DFT results

Bi₂OS₂ [#129] / HSE06+D3 / unit cell volume 208.3 Å³ / number of atoms in the cell 10 / volume per atom 20.83 Å³
La₂NdCuAl₂O₉ [#74] / DFT-r2SCAN / unit cell volume (Z = 8) 1322 Å³
LaSbFe₂O₆ [#146] / DFT-PBEsol / cell volume V (hexagonal axes) 342.2 Å³ / number of formula units Z 3 / volume per atom 11.41 Å³
Y₂Zn₆Th₂O₆S₇ [#115] / DFT-r2SCAN / cell volume V (Z = 1) 422.3 Å³ / volume per atom 18.36 Å³
NiSb2Te5 [P1] / r2SCAN+rVV10 / volume of the unit cell (64 atoms) 1923 Å³
brookite TiO2 [Pbca] / rigid-ion Morse (force field) / cell volume V 259.5 Å³ / number of atoms in the cell 24 / volume per atom 10.81 Å³
CaAgO₂ [#123] / DFT-PBEsol / unit cell volume (Z = 1) 52.76 Å³
Cd₅Mg₂Te₇ [#160] / MACE-MPA-0 (machine-learned potential) / unit-cell volume (hexagonal axes) 1520 Å³ / number of formula units Z 3
Sr₂ErPt₄Ga₃ [#115] / PET-OMat-S (machine-learned potential) / unit-cell volume (Z = 1) 216.6 Å³
TiCoGe [#189] / DFT-PBEsol / conventional cell volume (Z = 3) 119.4 Å³
Ba4Ag3Ge20 [Pm-3n] / PBE0 / unit cell volume 1290 Å³ / number of atoms in the cell 54
Pt₂Pd [#139] / PET-MAD-S 1.6 (machine-learned potential) / unit cell volume (Z = 2) 91.46 Å³ / volume per atom 15.24 Å³
Ge₃SnSi₂N₈ [#1] / DFT (LDA) / cell volume V 156.9 Å³ / number of formula units Z 1
TbPO₄ [#141] / LAK / conventional cell volume 293.5 Å³ / number of formula units Z 4
stannite-type Cu₂ZnSnS₄ / DFT-PBEsol / volume of the unit cell 311.9 Å³ / number of formula units Z 2
La₃Cu₃Sb₄ [#220] / DFT-r2SCAN / unit cell volume 967.2 Å³ / number of formula units Z 4
CsKIn₂I₈ [#148] / r2SCAN+rVV10 / cell volume V (hexagonal axes) 1665 Å³ / number of formula units Z 3
Pd₂Au₁₀Sn₃ [#8] / DFT-r2SCAN / volume of the conventional unit cell 544.5 Å³ / number of atoms in the cell 30
WNi4P2 [P42/mnm] / DFT-r2SCAN / volume of the conventional unit cell 158.1 Å³ / number of atoms in the cell 14
Ti₄Mn₃Rh [#47] / DFT-r2SCAN / cell volume (8 atoms) 109.6 Å³
Rh7Al [Fm-3m] / DFT-r2SCAN / unit-cell volume (Z = 4) 437.0 Å³
InAlAs₂ [#156] / DFT-PBEsol / volume of the conventional unit cell 101.7 Å³ / number of formula units Z 1 / volume per atom 25.42 Å³
TiV₂O₄ [#2] / r2SCAN+U / unit cell volume 74.69 Å³ / number of formula units Z 1 / volume per atom 10.67 Å³
HfSiTe [#130] / r2SCAN+D4 / volume of the conventional unit cell (60 atoms) 1428 Å³